r2SCAN meta-GGA gives hexagonal Ag$_{3}$Zn$_{4}$ [P6$_{3}$/m, hexagonal] a C11 of 137 GPa, a C12 of 90.1 GPa, a C13 of 80.3 GPa, a C33 of 162 GPa and a C44 of 32.8 GPa.
r2SCAN meta-GGA predicts that rhombohedral Ca$_{2}$Cu$_{5}$Zn$_{12}$ [R-3m, rhombohedral] has an abs. cross section per particle volume (small sphere in water, 400–700 nm) of 20 μm²/μm³ and an abs. cross section per particle volume (small sphere in water, 700–1350 nm) of 2.2 μm²/μm³.
r2SCAN+rVV10 gives tetragonal SrAu$_{2}$Sb$_{2}$ [P4/nmm, tetragonal] an imaginary part of the dielectric constant due to interband transitions at 0.5 eV of 31, an imaginary part of the dielectric constant due to interband transitions at 0.75 eV of 26, an imaginary part of the dielectric constant due to interband transitions at 1 eV of 14, an imaginary part of the dielectric constant due to interband transitions at 1.25 eV of 12, an imaginary part of the dielectric constant due to interband transitions at 1.5 eV of 13 and an imaginary part of the dielectric constant due to interband transitions at 2 eV of 17.
r2SCAN meta-GGA gives orthorhombic Ba$_{2}$Rh$_{5}$Sn$_{4}$ [Fmmm, orthorhombic] an imaginary part of the dielectric constant due to interband transitions at 0.5 eV of 70, an imaginary part of the dielectric constant due to interband transitions at 0.75 eV of 47, an imaginary part of the dielectric constant due to interband transitions at 1 eV of 28, an imaginary part of the dielectric constant due to interband transitions at 1.25 eV of 19, an imaginary part of the dielectric constant due to interband transitions at 1.5 eV of 15 and an imaginary part of the dielectric constant due to interband transitions at 2 eV of 13.
r2SCAN meta-GGA gives the (10-11) surface of rhombohedral LaGaO3 [R-3c] (ending in half a plane of LaO over O) a change in distance of the outermost La atoms from the slab midplane on relaxation of -0.01 Å and a change in distance of the outermost O atoms from the slab midplane on relaxation of -0.27 Å.
HSE06 + SOC gives electrons in Zr2Ni2GaBi [I-42d] a Seebeck coefficient (1e+18 cm⁻³ doping, 300 K) of -498 uV/K, a Seebeck coefficient (1e+19 cm⁻³ doping, 300 K) of -307 uV/K, a Seebeck coefficient (1e+20 cm⁻³ doping, 300 K) of -149 uV/K and a Seebeck coefficient (1e+21 cm⁻³ doping, 300 K) of -38 uV/K.
r2SCAN+rVV10 predicts that triclinic CuAu$_{2}$F$_{8}$ [P-1, triclinic] has an exfoliation energy normalised by in-plane area of 25.6 meV/Å^2, an exfoliation energy of 66 meV atom⁻¹ and a depth of the monolayer valence band maximum below the vacuum level of 7.66 eV.
HSE06 hybrid DFT gives tetragonal Ca$_{3}$MgSe$_{4}$ [P4/mmm, tetragonal] a theoretical E$_{g}$^dir of 2.98 eV.
r2SCAN meta-GGA gives tetragonal LaCu$_{2}$AlSn [P4/nmm, tetragonal] a width of the hyperbolic region of 0.00 eV and a mean imaginary part of the interband dielectric function from 800 to 2500 nm of 24.
HSE06+D3(BJ) predicts that an As$_{Se}$ center (site 6 of 6) in trigonal Hf$_{4}$SSe$_{6}$Te [P3m1, trigonal] (1/24 substitution) (remark: doubtful: it includes the strain energy of another functional's geometry) has a substitutional energy of 2.18 eV.
DFT (PBEsol) gives orthorhombic FeGaIn [Pmmm, orthorhombic] a formation enthalpy of -0.04 eV/atom.
HSE06 hybrid DFT predicts that orthorhombic Li$_{2}$SiO$_{3}$ [Cmc2$_{1}$, orthorhombic] has a theoretical E$_{g}$^dir of 7.56 eV.